DFT results

Calculations on Ni2CoCa2 (space group Immm) with r²SCAN yield a theoretical electronic band gap of 0.00 eV. With LDA, we obtain for RbK3SeTe (space group R3m) a mixing energy relative to Rb4SeTe and K4SeTe in the R-3m structure of 0.521 meV/atom. With r²SCAN, we obtain for BiSrBa2O6 (space group P2_1/c) a F_vib(50 K) of 42 meV/atom, a F_vib(100 K) of 38 meV/atom, a F_vib(200 K) of 21 meV/atom, a F_vib(298 K) of -6 meV/atom, a F_vib(600 K) of -130 meV/atom and a F_vib(1000 K) of -352 meV/atom. Calculations on RhAg2NaF6 (space group R-3) with r²SCAN (remark: has imaginary modes; without LO-TO splitting) yield a highest Γ-point phonon frequency of 535 cm⁻¹. With HSE, we obtain for free holes in IrDySi3 (space group I4mm) a Seebeck coefficient (1e+18 cm⁻³ doping, 300 K) of 2 μV K⁻¹, a Seebeck coefficient (1e+19 cm⁻³ doping, 300 K) of 2 μV K⁻¹, a Seebeck coefficient (1e+20 cm⁻³ doping, 300 K) of 2 μV K⁻¹ and a Seebeck coefficient (1e+21 cm⁻³ doping, 300 K) of 2 μV K⁻¹. Calculations on pyrochlore La2Hf2O7 (space group Fd-3m) with r²SCAN yield a wavenumber of the lowest-lying optical phonon at the Brillouin zone centre (negative if imaginary) of 51.41 cm⁻¹, a mean clamped-ion dielectric constant of 4.303, a directionally averaged long-wavelength refractive index of 2.074 and a ne − no of 0.000. With r²SCAN, we obtain for ZnAu4AgMg2 (space group P4/mmm) an energy below which phonons contribute half of the electrical resistivity at 77 K of 6.6 meV. With GGA-PBEsol, we obtain for Zn3CdO4 (space group P-4m2) a volume per atom of 12.8 Å³ per atom. Calculations on BiAlAsO6 (space group P-31c) with HSE yield a theoretical electronic band gap of 0.00 eV. With r²SCAN+U, we obtain for a neutral Ba-site vacancy (v(Ba)) in V4BaO9 (space group P2/c) (Ba-rich) a net moment change of 0.0 μ_B. Calculations on MgHfIrAl (space group F-43m) with PET-MAD-S 1.6 (machine-learned potential) yield a polycrystalline longitudinal elastic wave velocity vl of 4.531 km s⁻¹, a transverse sound velocity vt of the polycrystalline aggregate of 2.362 km s⁻¹ and a Debye temperature from elastic wave velocities of 309.5 K. With r²SCAN+rVV10, we obtain for the (001) GeAsTe3 surface (space group P2_1/m) (outermost layer half a layer of As, subsurface Te and, on the other side, outermost layer half a layer of As, subsurface 2 Te) an average surface energy of the two slab faces of 0.38 J/m^2 and an azimuthally averaged mean surface stress (tensile > 0) of 0.4 N/m. Calculations on C18H20CuN2O4 (space group P-1) with r²SCAN+rVV10 yield an elastic tensor component C44 of 7.0 GPa, an elastic tensor component C55 of 3.7 GPa, an elastic tensor component C66 of 9.6 GPa, an elastic tensor component C14 of 1.2 GPa, an elastic tensor component C15 of -0.4 GPa and an elastic tensor component C16 of -7.0 GPa. Calculations on an O-site vacancy (VO) in Nb2Ba2O7 (space group Cmc2_1) (site 4a at 0 0.3 0.21) with HSE (remark: further charges may be stable) yield a (2+/+) double donor level above the valence band of 3.55 eV and a (2+/+) double donor level below the conduction band of 0.71 eV. With HSE, we obtain for Ga2Cs2BrCl5 (space group P1) (+2% biaxial strain in the (001) plane) a theoretical electronic band gap of 4.77 eV. With PET-OMat-S (machine-learned potential), we obtain for Ni4CrY (space group F-43m) a formation energy of -0.16 eV atom⁻¹. With r²SCAN, we obtain for BaCo4Pt2 (space group P-3) (remark: the magnetic order is undecided) a maximum on-site magnetic moment of 2.02 μ_B, a magnetization of 0.70 T, a spin polarization ratio at the Fermi energy (absolute value) of 55 % and an energetic preference for ferromagnetism over the lowest-lying alternative ordering of 0.0 meV per magnetic atom. Calculations on V6Ti7 (space group R-3m) with r²SCAN yield a formation energy of 0.14 eV atom⁻¹. With HSE, we obtain for a H interstitial (H(i)) in cubic iron diselenide a (+/0) donor level above the valence band of 1.57 eV and a (+/0) donor level below the conduction band of 0.01 eV. With r²SCAN+U, we obtain for Cs3Mo4O16P3 (space group P1) an upper limit of the phonon spectrum of 1096 cm⁻¹, a zone-center wavenumber νLO of the highest longitudinal mode of 1078 cm⁻¹, an average phonon frequency ⟨ω⟩ of 412 cm⁻¹, a Debye temperature from the mean phonon frequency of 791 K, a largest frequency gap in the phonon band structure of 252 cm⁻¹ and a vibrational energy at 0 K of 76.7 meV/atom. With r²SCAN+rVV10, we obtain for Hg2PbCs3Cl9 (space group P-3m1) a formation energy of -1.61 eV atom⁻¹. With r²SCAN+U, we obtain for dibarium ferrite (space group Imma) an elastic tensor component C44 of 53.1 GPa, an elastic tensor component C55 of 41.4 GPa and an elastic tensor component C66 of 69.2 GPa. Calculations on BiCoHf2 (space group P4/nmm) with r²SCAN yield a formation energy of -0.21 eV atom⁻¹. With r²SCAN+rVV10, we obtain for Cd3Na2Cl8 (space group C2/m) a nearest-neighbour Cd–Cl distance of 2.58 Å and a nearest-neighbour Na–Cl distance of 2.77 Å. With B3LYP, we obtain for GdNO5H2 (space group P2_1) (remark: in its own antiferromagnetic order) a magnetic moment of 0.00 Bohr magnetons per atom. With r²SCAN+U shifted to the HSE06 gap, we obtain for Co2MgSbO6 (space group R3) an optical absorption edge at 1 μm⁻¹ (direct transitions only) of 4.02 eV, a theoretical excess of the optical onset over the energy gap of 0.09 eV, an optical absorption edge at 10 μm⁻¹ (direct transitions only) of 4.12 eV, a direct absorption coefficient at 589 nm of 0.00 per μm and an ideal solar cell efficiency for a 0.5 μm thick absorber with direct absorption only of 0.0 %. Calculations on Ti3MgO (space group P4/mmm) with r²SCAN yield a formation energy of -1.05 eV atom⁻¹. Calculations on TiZrCuSe4 (space group Imma) with r²SCAN yield a Pugh's ratio B/G of 2.50, a longitudinal wave velocity of 4.53 km s⁻¹, a transverse speed of sound of 2.31 km s⁻¹, a Debye velocity of 2.59 km s⁻¹, a Debye temp. of 275 K and a κph,min of 0.65 W/(m K). Calculations on stannite CCdTS (at 300 K) with r²SCAN yield a wavenumber below which vibrational modes carry 50% of the heat current of 36 cm⁻¹ and a wavenumber below which vibrational modes carry 90% of the heat current of 79 cm⁻¹. With r²SCAN, we obtain for tetragonal IrV (remark: has imaginary modes) a phonon ω_min (imaginary modes negative) of -72 cm⁻¹ and an upper limit of the phonon spectrum of 317 cm⁻¹. With HSE, we obtain for the random-alloy phase of Sr(In0.75Y0.25)2O4 (space group Pnma) a theoretical SOC-corrected band gap of 3.94 eV and a theoretical minimum direct band gap of 4.09 eV. Calculations on yttrium oxytungstate (space group P2_12_12_1) with r²SCAN yield an incompressibility of 148 GPa.